Calculated properties

HSE06+SOC run on C2H3KN8O2 (space group P-1), holes (remark: The holes are so heavy that they may hop rather than move in bands, which the calculation assumes) finished: highest power factor over relaxation time (300 K) = 3.5 ×10¹⁰ W/(m K² s), highest power factor over relaxation time (600 K) = 3.4 ×10¹⁰ W/(m K² s), highest power factor over relaxation time (900 K) = 2.9 ×10¹⁰ W/(m K² s)
r2SCAN meta-GGA run on intermetallic Ba8SrAu5 (space group C2/m) finished: volume = 47.1 Å³ per atom
HSE06 hybrid DFT run on alpha-quartz GeO2 (space group P3_121), H-H pair (H_i–H_i) finished: binding energy (positive if they attract) (H_i(+1) + H_i(+1) → H_i–H_i(+2)) = -0.61 eV
r2SCAN meta-GGA run on MgSb2O6 (space group P4_2/mnm), at 300 K finished: frequency below which heat is carried (50%) = 86 cm-1, frequency below which heat is carried (90%) = 194 cm-1
r2SCAN with HSE06 band edges run on scandium carbide (Sc4C3) (space group I-43d), Mg substitutional on Sc (MgSc), in the growth that favours it most finished: formation energy with Fermi level at valence band top (charge 0) = 1.02 eV, formation energy with Fermi level at valence band top (charge -1) = 1.02 eV
r2SCAN+rVV10 run on strontium gadolinium copper selenide (SrGdCuSe3) (space group Pnma) finished: volume = 24.5 Å³ per atom
r2SCAN meta-GGA run on LaMgZr2 (space group P4mm) finished: states at the Fermi level per eV per atom of its element (La 5d) = 1.20, states at the Fermi level per eV per atom of its element (La 4f) = 0.20, states at the Fermi level per eV per atom of its element (Zr 4d) = 1.07
r2SCAN+rVV10 with HSE06 band edges run on monoclinic ScAl3N4(010) [wurtzite (11-20)]/cubic CdS(110) heterostructure finished: valence offset (film less substrate) = -0.42 eV, conduction offset (film less substrate) = 2.51 eV